DFT results

- Na2Ba5Mg3H18 [R-3]: r²SCAN+U ΔSCF, scaled to measurement estimated lowest 4f→5d absorption energy of Ce³⁺ 2.34 eV